Y-Pd-Pt compound Y2Pd9Pt (space group P4/mmm, #123)
functional: DFT-r2SCAN
density of states at the Fermi level with spin-orbit coupling: 0.63 per eV per atom

scandium platinum aluminum germanide (Sc2Pt4AlGe) (space group Amm2, #38), neutral Al-on-Pt antisite (AlPt) (next to 2 Al, 1 Ge, 4 Pt and 4 Sc), 24-atom host supercell
functional: DFT-r2SCAN
DOS within ~0.4 eV of EF: 0.317 states/eV per atom

C28H18Br4CuF2N2O2 (space group C2, #5)
functional: r2SCAN+rVV10
hole effective mass at 9° from the a axis: 18 m0

barium rhodium sulfide (BaRh4S8) (space group C2/m, #12)
functional: DFT-r2SCAN
bulk modulus divided by modulus of rigidity: 1.93
P-wave velocity VP: 5.68 km s⁻¹
vt: 3.15 km s⁻¹
average sound velocity: 3.51 km s⁻¹
Debye temperature: 396 K
minimum lattice thermal conductivity: 0.96 W/m-K

Nb5WMo6 (space group Immm)
functional: DFT-r2SCAN
real part of the relative permittivity at 633 nm: -3.2
imaginary dielectric function ε2(633 nm): 20

HfTi2Sn (space group Pmmm)
functional: DFT-r2SCAN
DOS within ~0.2 eV of EF: 0.986 states/eV per atom
Fermi-surface average of vF: 2.868 10⁵ m/s
direction-averaged Drude plasma frequency: 3.776 eV
⟨ρλ⟩ (orientational average): 12.65 10⁻¹⁶ Ω m²

lanthanum iridium aluminum germanide (La2Ir4AlGe3) (space group P-4m2, #115)
functional: DFT-r2SCAN
ħω_p: 3.77 eV
r.m.s. Fermi speed: 3.97 ×10⁵ m/s
product of electrical resistivity ρ and carrier mean free path λ: 15.0 ×10⁻¹⁶ Ω m²
lowest plasma frequency ωp: 2.71 eV
max. plasma freq.: 4.20 eV
resistivity × MFP along the best axis: 12.4 ×10⁻¹⁶ Ω m²

BaGa2TeO6 (space group C2/c, #15)
functional: DFT-r2SCAN
EFG Vzz (Ba): -7.51 ×10²¹ V/m²
barium electric field gradient (EFG) asymmetry parameter: 0.84
magnitude of e²qQ/h at the Ba site: 42.9 MHz
position of the highest-frequency peak in the barium NQR spectrum: 23.8 MHz
EFG Vzz (Ga): 6.11 ×10²¹ V/m²
gallium electric field gradient (EFG) asymmetry parameter: 0.61

hafnium silicate (101) (I41/amd)/MgB9N(01-15) (R-3m) heterostructure
functional: r2SCAN+rVV10 with HSE06 band edges
valence band offset Ev(HfSiO4) − Ev(MgB9N): -2.38 eV
conduction band offset Ec(HfSiO4) − Ec(MgB9N): 2.56 eV

calcium silver fluoride (CaAg4F6) (space group P1, #1)
functional: DFT-r2SCAN
K0: 69 GPa

silver magnesium gallium fluoride (Ag2MgGaF7) (space group Imma, #74)
functional: DFT-HSE06
calculated smallest direct gap: 3.86 eV
calculated Eg^SOC: 3.74 eV

MgTi2NiPt2Zn2 (space group P-4m2, #115)
functional: DFT-r2SCAN
d ln M/d ln V: 0.01
bulk modulus −V(∂P/∂V): 156 GPa

zirconium molybdenum oxide (ZrMoO5) (space group C2/c, #15), holes
functional: r2SCAN with spin–orbit coupling
maximum S²σ/τ at 300 K: 48 ×10¹⁰ W/(m K² s)
maximum S²σ/τ at 600 K: 70 ×10¹⁰ W/(m K² s)
maximum S²σ/τ at 900 K: 81 ×10¹⁰ W/(m K² s)

La-Pd-Cu-Sn compound LaPd4CuSn2 (space group R-3m, #166)
functional: DFT-r2SCAN
EFG Vzz (La): -4.73 ×10²¹ V/m²
lanthanum electric field gradient (EFG) asymmetry parameter: 0.00
magnitude of e²qQ/h at the La site: 23.6 MHz
position of the highest-frequency peak in the lanthanum NQR spectrum: 5.05 MHz
EFG Vzz (Cu): 0.07 ×10²¹ V/m²
copper electric field gradient (EFG) asymmetry parameter: 0.00

lanthanum cobalt hydride (LaCoH4) (space group Cmcm, #63)
functional: DFT-r2SCAN
ΔEf: -0.5 eV atom⁻¹

rubidium mercury titanium sulfide (Rb2Hg3Ti2S8) (space group P-1, #2)
functional: PET-MAD-S 1.6 (machine-learned potential)
lowest zone-center optical phonon frequency (negative if imaginary): 22.91 cm⁻¹

Sr3AlO (space group Pm-3m)
functional: DFT (LDA)
mean atomic volume: 26 Å^3/atom

Mg4Cu (space group I4/m)
functional: DFT-r2SCAN
shear modulus G: 23 GPa
elastic modulus (E): 60 GPa

HoB2C2 (space group P4/mbm)
functional: DFT-HSE06
ratio of electrical conductivity to relaxation time at 300 K without doping: 630 ×10¹⁸ per Ω m s
ratio of electrical conductivity to relaxation time at 600 K without doping: 630 ×10¹⁸ per Ω m s
ratio of electrical conductivity to relaxation time at 900 K without doping: 620 ×10¹⁸ per Ω m s

SrNH (space group Pnma), self-trapped hole
functional: DFT-r2SCAN
self-trapping energy EST: 0.10 eV
level energy relative to the VBM (E − E_VBM): 0.90 eV
distortion energy E_dist: 0.80 eV
activation energy for hopping: 0.03 eV

Ba3Sb2P (space group P-62m, #189)
functional: DFT-r2SCAN
ordinary refractive index: 2.588
index of refraction for c-polarized light: 3.386

Zr-Pd-Bi compound Zr2PdBi3 (space group P-4m2, #115), in the unit cell of Zr2PdSb3
functional: DFT-HSE06
DOS within ~0.2 eV of EF: 0.400 states/eV per atom

Ba2Rh12Si7 (space group P-6)
functional: DFT-r2SCAN
bare Drude plasma energy: 2.03 eV
lowest principal unscreened plasma frequency: 1.63 eV
energy of the lowest plasmon mode: 18.38 eV
quasi-static Q_LSPR (−ε1/ε2) at 633 nm: 0.03
absorptance averaged over the solar spectrum in the opaque limit: 42 %
luminous transmittance of a 10 nm thick film: 23 %

titanium indium oxide (Ti4InO3) (space group P63/mmc, #194), in the unit cell of Ti4InN3
functional: DFT-r2SCAN
elastic constant C33: 281.7 GPa
elastic constant C44: 124.3 GPa
Poisson's ratio (Voigt–Reuss–Hill average): 0.310
polycrystalline longitudinal sound velocity: 6.965 km s⁻¹
transverse elastic wave velocity in the polycrystal: 3.654 km s⁻¹
Debye temperature derived from elastic moduli: 533.5 K